## CdZnTe2 (P-4m2)
PBEsol+U results
unit cell volume: 123.3 Å³
number of atoms in the cell: 4

## Ga2Cu2Sr (P4/nmm, tetragonal)
PBEsol results
unit cell volume: 183.5 Å³
number of formula units Z: 2